DFT results

Crystal  Symmetry  Method  Unit cell volume [Å³]  Number of atoms in the cell
MgIn2SnAs4  I-42m  GGA-PBEsol  445.4  16